formula & symmetry & functional & vibrational entropy at 300 K by SCPH in a potential corrected to r2SCAN [J/(mol K)] & vibrational free energy F$_{vib}$ at T = 300 K (SCPH, r²SCAN-corrected ML potential) [meV per atom] & anharmonicity measure σ at 300 K from SCPH with an r2SCAN-corrected potential \\
\hline
Ba$_{3}$Sb$_{2}$O$_{6}$ & P-1 & self-consistent phonons (a learned potential corrected by r²SCAN, on DFT's structure as the potential relaxed it when warm) & 342 & -6.6 & 0.28 \\